1. tetragonal Ag2HgSiS4 [I-42m]: r²SCAN (remark: signs depend on the cell's orientation) piezoelectric stress coefficient (e14) -0.42 C/m², piezoelectric stress coefficient (e36) -0.12 C/m²
2. cubic Cd7ZnTe8 [F-43m]: r2SCAN+rVV10 and r2SCAN (remark: signs depend on the cell's orientation) piezoelectric stress coefficient (e14) -0.07 C/m²
3. monoclinic ZnMnIn4S8 [Cm]: r2SCAN+rVV10 and PBEsol+U (remark: signs depend on the cell's orientation) piezoelectric stress coefficient (e11) -0.44 C/m², piezoelectric stress coefficient (e12) -0.12 C/m², piezoelectric stress coefficient (e13) -0.12 C/m², piezoelectric stress coefficient (e15) -0.02 C/m², piezoelectric stress coefficient (e24) -0.04 C/m², piezoelectric stress coefficient (e26) 0.01 C/m²
4. monoclinic Cu2HgSiTe2S2 [C2]: r²SCAN (remark: signs depend on the cell's orientation) piezoelectric stress coefficient (e14) 0.09 C/m², piezoelectric stress coefficient (e16) 0.14 C/m², piezoelectric stress coefficient (e21) 0.41 C/m², piezoelectric stress coefficient (e22) 0.25 C/m², piezoelectric stress coefficient (e23) 0.04 C/m², piezoelectric stress coefficient (e25) -0.15 C/m²
5. CaLaFeSnO6 [Pc]: r2SCAN+U and HSE06 (remark: signs depend on the cell's orientation) piezoelectric stress coefficient (e31) -0.04 C/m², piezoelectric stress coefficient (e32) 0.04 C/m², piezoelectric stress coefficient (e33) 0.03 C/m², piezoelectric stress coefficient (e35) 0.16 C/m²